First-principles data

Sn2TiS2Se4 in P3m1 | rMS-RPBEl | calculated E_gap 0.17 eV
DyYS2Br2 in Pmm2, #25 | HSE06 hybrid DFT (remark: 4f levels left out) | calculated E_gap 3.80 eV
C18H19N in C2 | r2SCAN+rVV10 | calculated E_gap 3.44 eV
K2LiSb3O9 in Pnn2 | an optimally tuned hybrid with spin-orbit coupling | calculated E_gap 5.14 eV
BaCaSr2Zn2Bi4 in Cm, #8 | B3PW91 | calculated E_gap 0.53 eV
Li4Sc3USe8 in R-3m, #166 | HSE06 hybrid DFT | calculated E_gap 0.30 eV
LaInS2 in R-3m, -3% biaxial strain in the (0001) plane | r2SCAN meta-GGA | calculated E_gap 1.73 eV
ScAuSi in P-62m | HSE06 hybrid DFT | calculated E_gap 0.00 eV
IrSn in Cmcm, #63 | r2SCAN meta-GGA | calculated E_gap 0.00 eV
Li4Bi2O5 in P-1, #2 | r2SCAN meta-GGA | calculated E_gap 2.95 eV
CsRb3Se2 in P-4m2, #115 | vdW-DF | calculated E_gap 1.55 eV
HfRu3C in Pm-3m, +1.6% biaxial strain in the (110) plane, other dimensions held | BLYP | calculated E_gap 0.00 eV
Co3Ni3Pt2 in Pmmm, #47 | HSE12s | calculated E_gap 0.00 eV
Y3Hg2Al7 in R-3m, #166 | HSE06 hybrid DFT | calculated E_gap 0.00 eV
Rb2WClF6 in P1, #1 | HSE06 hybrid DFT | calculated E_gap 2.17 eV
Ga2SnBr6 in R3, #146 | HSE06 hybrid DFT | calculated E_gap 3.18 eV
LaRhPdSi2 in I-4m2 | HSE06 hybrid DFT | calculated E_gap 0.00 eV
ZnS in P3m1, #156, +2.4% biaxial strain in (0001), no Poisson relaxation | r2SCAN+D3(BJ) | calculated E_gap 2.49 eV [experiment: unstrained ZnS (zincblende, F-43m): band gap = 3.8 eV (direct)]
La2BiAs in P63/mmc, #194 | HSE06 hybrid DFT | calculated E_gap 0.00 eV
Th2CdZnAs2N2 in P4/nmm | HSE06 hybrid DFT | calculated E_gap 0.93 eV
BaCdOSe in P63mc, #186 | mBJ | calculated E_gap 3.00 eV
AuIn3As2Te2 in P-4m2, #115, under 4 GPa | HISS | calculated E_gap 0.49 eV
α-Ta, under +1.12% shear between [001] and [110] | vdW-DF2 | calculated E_gap 0.00 eV [experiment: unstrained Ta (Im-3m): band gap = 0 eV (a metal, no gap)]
Mn6O7F5 in C2, #5 | HSE06 hybrid DFT | calculated E_gap 2.49 eV